Calculations on p-type carriers in Na2GeO3 (Cmc2_1) with HSE06 + spin-orbit coupling yield a Seebeck coefficient at 300 K (doping 1e+18 per cm³) of 757 μV/K, a Seebeck coefficient at 300 K (doping 1e+19 per cm³) of 559 μV/K, a Seebeck coefficient at 300 K (doping 1e+20 per cm³) of 362 μV/K and a Seebeck coefficient at 300 K (doping 1e+21 per cm³) of 178 μV/K.
Calculations on electrons in half-Heusler ZrNiGe (F-43m) with HSE06 + spin-orbit coupling yield a Seebeck coefficient at 300 K (doping 1e+18 per cm³) of -549 μV/K, a Seebeck coefficient at 300 K (doping 1e+19 per cm³) of -352 μV/K, a Seebeck coefficient at 300 K (doping 1e+20 per cm³) of -165 μV/K and a Seebeck coefficient at 300 K (doping 1e+21 per cm³) of -44 μV/K.
With r2SCAN + spin-orbit coupling, we obtain for holes in Sr3(AsO4)2 (R-3m) a Seebeck coefficient at 300 K (doping 1e+18 per cm³) of 718 μV/K, a Seebeck coefficient at 300 K (doping 1e+19 per cm³) of 520 μV/K, a Seebeck coefficient at 300 K (doping 1e+20 per cm³) of 325 μV/K and a Seebeck coefficient at 300 K (doping 1e+21 per cm³) of 151 μV/K.
Calculations on free carriers (electrons) in strontium aluminum germanide (Sr3Al2Ge4) (C2/m) with HSE06 + spin-orbit coupling yield a Seebeck coefficient at 300 K (doping 1e+18 per cm³) of -2 μV/K, a Seebeck coefficient at 300 K (doping 1e+19 per cm³) of -36 μV/K, a Seebeck coefficient at 300 K (doping 1e+20 per cm³) of -55 μV/K and a Seebeck coefficient at 300 K (doping 1e+21 per cm³) of -44 μV/K.
Calculations on free carriers (electrons) in SrTeS2 (C2/c) with r2SCAN + spin-orbit coupling (remark: The undoped crystal's own electrons and holes change the coefficient by 10 μV/K or more up to 10¹⁸ per cm³ at 900 K, and the second set's often at heavier doping and lower temperature too. Those values hang on the gap, and on giving electrons and holes the same relaxation time. r2SCAN usually makes a gap too narrow. HSE06 gives these bands a gap of 1.45 eV) yield a Seebeck coefficient at 300 K (doping 1e+18 per cm³) of -446 μV/K, a Seebeck coefficient at 300 K (doping 1e+19 per cm³) of -252 μV/K, a Seebeck coefficient at 300 K (doping 1e+20 per cm³) of -100 μV/K and a Seebeck coefficient at 300 K (doping 1e+21 per cm³) of -50 μV/K.
Calculations on free carriers (electrons) in zinc telluride (ZnTe) (P6_422) with HSE06 + spin-orbit coupling yield a Seebeck coefficient at 300 K (doping 1e+18 per cm³) of -302 μV/K, a Seebeck coefficient at 300 K (doping 1e+19 per cm³) of -171 μV/K and a Seebeck coefficient at 300 K (doping 1e+20 per cm³) of -66 μV/K.
Calculations on holes in monoclinic GaAlO3 (C2/m) with HSE06 + spin-orbit coupling yield a Seebeck coefficient at 300 K (doping 1e+18 per cm³) of 712 μV/K, a Seebeck coefficient at 300 K (doping 1e+19 per cm³) of 514 μV/K, a Seebeck coefficient at 300 K (doping 1e+20 per cm³) of 319 μV/K and a Seebeck coefficient at 300 K (doping 1e+21 per cm³) of 148 μV/K.
Calculations on free carriers (electrons) in yttrium magnesium selenide (Y4MgSe7) (Cm) with r2SCAN + spin-orbit coupling (remark: The undoped crystal's own electrons and holes change the coefficient by 10 μV/K or more up to 10¹⁸ per cm³ at 900 K, and the second set's often at heavier doping and lower temperature too. Those values hang on the gap, and on giving electrons and holes the same relaxation time. r2SCAN usually makes a gap too narrow. HSE06 gives these bands a gap of 1.31 eV) yield a Seebeck coefficient at 300 K (doping 1e+18 per cm³) of -461 μV/K, a Seebeck coefficient at 300 K (doping 1e+19 per cm³) of -267 μV/K and a Seebeck coefficient at 300 K (doping 1e+20 per cm³) of -99 μV/K.
Calculations on free carriers (electrons) in thortveitite-type Ca2As2O7 with r2SCAN + spin-orbit coupling yield a Seebeck coefficient at 300 K (doping 1e+18 per cm³) of -411 μV/K, a Seebeck coefficient at 300 K (doping 1e+19 per cm³) of -220 μV/K and a Seebeck coefficient at 300 K (doping 1e+20 per cm³) of -73 μV/K.
Calculations on electrons in BaSe2F10 (C2/c) with HSE06 + spin-orbit coupling yield a Seebeck coefficient at 300 K (doping 1e+18 per cm³) of -670 μV/K, a Seebeck coefficient at 300 K (doping 1e+19 per cm³) of -472 μV/K, a Seebeck coefficient at 300 K (doping 1e+20 per cm³) of -278 μV/K and a Seebeck coefficient at 300 K (doping 1e+21 per cm³) of -104 μV/K.
Calculations on p-type carriers in barium zinc fluoride (Ba4Zn3F14) (P-62m) with HSE06 + spin-orbit coupling (remark: The holes are so heavy that they may hop rather than move in bands, which the calculation assumes) yield a Seebeck coefficient at 300 K (doping 1e+18 per cm³) of 887 μV/K, a Seebeck coefficient at 300 K (doping 1e+19 per cm³) of 689 μV/K, a Seebeck coefficient at 300 K (doping 1e+20 per cm³) of 492 μV/K and a Seebeck coefficient at 300 K (doping 1e+21 per cm³) of 300 μV/K.
With HSE06 + spin-orbit coupling, we obtain for free carriers (electrons) in reidite-type HfSiO4 a Seebeck coefficient at 300 K (doping 1e+18 per cm³) of -783 μV/K, a Seebeck coefficient at 300 K (doping 1e+19 per cm³) of -584 μV/K, a Seebeck coefficient at 300 K (doping 1e+20 per cm³) of -386 μV/K and a Seebeck coefficient at 300 K (doping 1e+21 per cm³) of -186 μV/K.
With r2SCAN + spin-orbit coupling, we obtain for p-type carriers in strontium tungsten oxide (Sr2WO5) (Pnma) a Seebeck coefficient at 300 K (doping 1e+18 per cm³) of 710 μV/K, a Seebeck coefficient at 300 K (doping 1e+19 per cm³) of 512 μV/K, a Seebeck coefficient at 300 K (doping 1e+20 per cm³) of 316 μV/K and a Seebeck coefficient at 300 K (doping 1e+21 per cm³) of 144 μV/K.
Calculations on p-type carriers in niobium ruthenium phosphide (NbRuP) (Pnma) with HSE06 + spin-orbit coupling yield a Seebeck coefficient at 300 K (doping 1e+18 per cm³) of -4 μV/K, a Seebeck coefficient at 300 K (doping 1e+19 per cm³) of -4 μV/K, a Seebeck coefficient at 300 K (doping 1e+20 per cm³) of -4 μV/K and a Seebeck coefficient at 300 K (doping 1e+21 per cm³) of -2 μV/K.
Calculations on p-type carriers in calcium scandium gallium sulfide (Ca2ScGaS5) (Cmc2_1) with HSE06 + spin-orbit coupling yield a Seebeck coefficient at 300 K (doping 1e+18 per cm³) of 502 μV/K, a Seebeck coefficient at 300 K (doping 1e+19 per cm³) of 310 μV/K, a Seebeck coefficient at 300 K (doping 1e+20 per cm³) of 161 μV/K and a Seebeck coefficient at 300 K (doping 1e+21 per cm³) of 60 μV/K.
Calculations on free carriers (electrons) in ordered Mg0.5Zn0.5Se (I-42d) with HSE06 + spin-orbit coupling yield a Seebeck coefficient at 300 K (doping 1e+18 per cm³) of -272 μV/K, a Seebeck coefficient at 300 K (doping 1e+19 per cm³) of -106 μV/K and a Seebeck coefficient at 300 K (doping 1e+20 per cm³) of -27 μV/K.
Calculations on free carriers (electrons) in BaSnTeO6 (P-31c) with r2SCAN + spin-orbit coupling yield a Seebeck coefficient at 300 K (doping 1e+18 per cm³) of -393 μV/K, a Seebeck coefficient at 300 K (doping 1e+19 per cm³) of -203 μV/K and a Seebeck coefficient at 300 K (doping 1e+20 per cm³) of -68 μV/K.
Calculations on p-type carriers in anti-K2NiF4-type Ca4Bi2O with HSE06 + spin-orbit coupling yield a Seebeck coefficient at 300 K (doping 1e+18 per cm³) of 378 μV/K, a Seebeck coefficient at 300 K (doping 1e+19 per cm³) of 192 μV/K and a Seebeck coefficient at 300 K (doping 1e+20 per cm³) of 61 μV/K.
Calculations on holes in PtS2 (R-3m) with HSE06 + spin-orbit coupling yield a Seebeck coefficient at 300 K (doping 1e+18 per cm³) of 678 μV/K, a Seebeck coefficient at 300 K (doping 1e+19 per cm³) of 480 μV/K, a Seebeck coefficient at 300 K (doping 1e+20 per cm³) of 284 μV/K and a Seebeck coefficient at 300 K (doping 1e+21 per cm³) of 107 μV/K.
Calculations on holes in BaSn(BO3)2 (R-3) with r2SCAN + spin-orbit coupling (remark: The holes are so heavy that they may hop rather than move in bands, which the calculation assumes) yield a Seebeck coefficient at 300 K (doping 1e+18 per cm³) of 798 μV/K, a Seebeck coefficient at 300 K (doping 1e+19 per cm³) of 600 μV/K, a Seebeck coefficient at 300 K (doping 1e+20 per cm³) of 402 μV/K and a Seebeck coefficient at 300 K (doping 1e+21 per cm³) of 206 μV/K.
With r2SCAN + spin-orbit coupling, we obtain for free carriers (electrons) in Sn2SiF8 (C2/m) a Seebeck coefficient at 300 K (doping 1e+18 per cm³) of -673 μV/K, a Seebeck coefficient at 300 K (doping 1e+19 per cm³) of -475 μV/K, a Seebeck coefficient at 300 K (doping 1e+20 per cm³) of -279 μV/K and a Seebeck coefficient at 300 K (doping 1e+21 per cm³) of -96 μV/K.
With r2SCAN + spin-orbit coupling, we obtain for free carriers (electrons) in orthorhombic Ca3AsN a Seebeck coefficient at 300 K (doping 1e+18 per cm³) of -440 μV/K, a Seebeck coefficient at 300 K (doping 1e+19 per cm³) of -252 μV/K, a Seebeck coefficient at 300 K (doping 1e+20 per cm³) of -100 μV/K and a Seebeck coefficient at 300 K (doping 1e+21 per cm³) of -27 μV/K.
With HSE06 + spin-orbit coupling, we obtain for holes in chalcopyrite ZnSiAs2 (I-42d) a Seebeck coefficient at 300 K (doping 1e+18 per cm³) of 391 μV/K, a Seebeck coefficient at 300 K (doping 1e+19 per cm³) of 222 μV/K, a Seebeck coefficient at 300 K (doping 1e+20 per cm³) of 108 μV/K and a Seebeck coefficient at 300 K (doping 1e+21 per cm³) of 41 μV/K.
Calculations on p-type carriers in rubidium yttrium sulfide (RbYS2) (R-3m) with r2SCAN + spin-orbit coupling yield a Seebeck coefficient at 300 K (doping 1e+18 per cm³) of 530 μV/K, a Seebeck coefficient at 300 K (doping 1e+19 per cm³) of 337 μV/K, a Seebeck coefficient at 300 K (doping 1e+20 per cm³) of 174 μV/K and a Seebeck coefficient at 300 K (doping 1e+21 per cm³) of 49 μV/K.